orthorhombic Cd2HgSe3 (Imm2) by GAM → B0 36 GPa
trigonal V3WAl2C2 (P3m1) by PBEsol → ρ(300 K) 17 μΩ·cm
LaV2Ge2 (I4/mmm) by r²SCAN → bare intraband plasma frequency ħω_p 2.37 eV, minimum unscreened plasma energy over polarizations 1.05 eV, lowest volume plasmon energy Ep 15.55 eV, solar absorptance of an opaque sample 50 %, luminous transmittance of a 10 nm thick film 23 %, width of the photon-energy range with hyperbolic dispersion 0.00 eV
hexagonal Ti4AlCN2 (P63/mmc) by r²SCAN → (1/ρ)(dρ/dT) at room temperature 0.48 % per K, specific electrical resistance at 77 K 4.7 μΩ·cm, 8 nm wire resistivity at room temperature along the best of three axes 110 μΩ·cm, current-weighted MFP at room temperature 3.2 nm, τ_Drude (300 K) 12 fs, electronic part of the thermal conductivity at room temperature derived from the electrical resistivity via the W–F law 7.6 W/m·K
Sr3CrN3 (P63/m) by r2SCAN with spin–orbit coupling (remark: The undoped crystal's own electrons and holes change the coefficient by 10 μV/K or more up to 10²⁰ per cm³ at 300 K, up to 10²¹ at 600 K and up to 10²¹ at 900 K, and the second set's often at heavier doping and lower temperature too. Those values, of which some even have their sign reversed, hang on the overlap, and on giving electrons and holes the same relaxation time. r2SCAN can close a real gap. HSE06 gives these bands no gap) → S (undoped, 300 K) -5 uV/K, S (undoped, 600 K) -7 uV/K, S (undoped, 900 K) -8 uV/K
monoclinic HgBeZn2S2Se2 (P2), +1.5% shear strain between [001] and [010] by PET-MAD-S 1.6 (machine-learned potential) → lowest optical-branch frequency at the BZ center (negative for an imaginary mode) 44.15 cm^-1
Ba2AlNpTe5 (Cmc21) by r2SCAN+rVV10 → EFG Vzz (Al) -1.37 ×10²¹ V/m², electric field gradient asymmetry η at the aluminum nucleus 0.32, magnitude of the Al quadrupole coupling constant 4.85 MHz, highest NQR transition frequency for Al 1.43 MHz
orthorhombic BaSiN2 (Cmce), Si-site Fe (Fe_Si) by r2SCAN with HSE06 band edges → zero-phonon line for electron capture in charge state 0 2.59 eV, lattice relaxation energy for electron capture by the 0 charge state 0.74 eV, mean energy of the phonons coupled to electron capture by a center of charge 0 81 meV, emission maximum assuming radiative electron capture by a center of charge 0 1.85 eV
triclinic PuSbO4(OH)2 (P-1) by r²SCAN → m(Pu) 2.76 Bohr magnetons
tetragonal Ce4UO10 (I4/m) by r2SCAN+U → density of states at the Fermi level 0.51 per eV per atom
monoclinic RuGe2 (C2/m) by r²SCAN → reflectance (λ = 450 nm) 50 %, reflectance (λ = 550 nm) 49 %, reflectance (λ = 633 nm) 50 %, reflectance (λ = 650 nm) 50 %
Sr2AgZn4Sn3 (P-4m2) by r²SCAN → optical dielectric constant (real part, 633 nm) 9.0, absorptive part ε2 of the complex permittivity for 633 nm light 23
monoclinic Na4ScSbO6 (C2) by r2SCAN shifted to the HSE06 gap → long-wavelength index of refraction 1.76, electronic dielectric constant 3.12, n(589 nm) 1.79, zero-frequency electronic birefringence Δn(0) 0.057, Δn at 589 nm 0.063, reciprocal dispersive power 38
monoclinic Ba6Bi2AsS (P21/c) by r2SCAN+rVV10 → EFG Vzz (Bi) -12.8 ×10²¹ V/m², electric field gradient asymmetry η at the bismuth nucleus 0.60, magnitude of the Bi quadrupole coupling constant 130 MHz, highest NQR transition frequency for Bi 21.1 MHz, EFG Vzz (As) 3.58 ×10²¹ V/m², electric field gradient asymmetry η at the arsenic nucleus 0.98
hexagonal Ti2Zn2InGa (P-6m2) by SCAN (remark: doubtful: it includes the strain energy of another functional's geometry) → E_form -0.3 eV atom⁻¹
Ba2Ir2Al3 (C2/m) by r²SCAN → number of electrons in occupied 5p states per Ba atom 5.9, centroid of the occupied Ba 5p PDOS (EF = 0) -13.83 eV, number of electrons in occupied 5d states per Ir atom 8.4, centroid of the occupied Ir 5d PDOS (EF = 0) -2.57 eV, number of electrons in occupied 3p states per Al atom 2.4, centroid of the occupied Al 3p PDOS (EF = 0) -3.08 eV